Calculated properties

orthorhombic CdP₂, +1% (100) biaxial strain by PET-MAD-S 1.6 (machine-learned potential) → total energy per atom referenced to zero strain 1.322 meV atom⁻¹, average in-plane stress (σ_xx + σ_yy)/2 (tensile > 0) 0.874 GPa